HSE06 hybrid DFT gives a defect pair of Sr replacing Hf and Sc replacing Hf in HZO (Pc) (ordered alloy) (remark: the host may rearrange around Sc_Hf–Sr_Hf(+2); shallow levels aren't counted) a maximum stable defect charge q of 2 e.

HSE06 hybrid DFT gives a defect pair of the H interstitial and an Al vacancy in aluminum nitride (remark: shallow levels aren't counted) a maximum stable defect charge q of 1 e and a lowest stable charge state q_min of -2 e.